Computed values

Mg2Zn5Al2O14H14Br4Cl2F4 (space group P1, triclinic) by r²SCAN+rVV10 -> unit cell volume 578.6 Å³, number of formula units Z 1
LaRhAl2 (space group Cmcm, orthorhombic) by DFT-r2SCAN -> unit-cell volume (16 atoms) 330.7 Å³, volume per atom 20.67 Å³
La2Zn7Ga (space group P-4m2) by DFT-r2SCAN -> conventional cell volume (10 atoms) 194.0 Å³
BeZn2S2Se (space group P3m1, trigonal) by PET-OMat-S (machine-learned potential) -> cell volume V 116.1 Å³, number of formula units Z 1
stannite Cu2ZnSiTe4 by DFT-r2SCAN -> unit cell volume 425.3 Å³, number of formula units Z 2
ScBO3 (space group Pmmn) by DFT-PBE -> cell volume V (10 atoms) 107.5 Å³
KBe2H2F3 (space group P31m, trigonal) by r²SCAN+rVV10 -> unit-cell volume 94.16 Å³, number of atoms in the cell 8, volume per atom 11.77 Å³
CaMnCoP2 (space group I-4m2, tetragonal) by DFT-r2SCAN -> cell volume (10 atoms) 161.4 Å³
BaPtZnAl2 (space group I4mm, tetragonal) by r²SCAN+D3(BJ)-ATM -> volume of the conventional unit cell 215.0 Å³, number of atoms in the cell 10
CaSbO3 (space group R-3, rhombohedral) by DFT-r2SCAN -> unit cell volume (hexagonal axes, Z = 6) 409.4 Å³
LaLi2BiS4 (space group P2/m, monoclinic) by DFT-r2SCAN -> conventional cell volume (Z = 1) 177.9 Å³
Sc3P (space group Cmcm) by DFT-r2SCAN -> cell volume V (Z = 4) 328.5 Å³